LaAu3In [Cmcm] by r²SCAN => In 5s electron count per atom (filled states) 1.4, E_F-referenced center of mass of the occupied In 5s partial DOS -5.20 eV, In 5p electron count per atom (filled states) 2.0, E_F-referenced center of mass of the occupied In 5p partial DOS -3.62 eV
tetragonal Hf2Pd9Sn [P4/mmm] by r²SCAN => Hf 5d electron count per atom (filled states) 2.7, E_F-referenced center of mass of the occupied Hf 5d partial DOS -3.55 eV, Pd 4d electron count per atom (filled states) 9.3, E_F-referenced center of mass of the occupied Pd 4d partial DOS -3.42 eV, Sn 5s electron count per atom (filled states) 1.4, E_F-referenced center of mass of the occupied Sn 5s partial DOS -7.88 eV
hexagonal La3TiBi5 [P6_3/mcm] by r2SCAN+rVV10 => La 5d electron count per atom (filled states) 2.1, La 4f electron count per atom (filled states) 0.2, E_F-referenced center of mass of the occupied La 4f partial DOS -1.40 eV, Ti 3d electron count per atom (filled states) 2.8, E_F-referenced center of mass of the occupied Ti 3d partial DOS -1.75 eV, Bi 6s electron count per atom (filled states) 1.7
tetragonal La3Y4Ag [P4/mmm] by r²SCAN => La 5d electron count per atom (filled states) 2.5, E_F-referenced center of mass of the occupied La 5d partial DOS -0.97 eV, La 4f electron count per atom (filled states) 0.1, E_F-referenced center of mass of the occupied La 4f partial DOS -0.59 eV, Y 4d electron count per atom (filled states) 1.9, E_F-referenced center of mass of the occupied Y 4d partial DOS -1.02 eV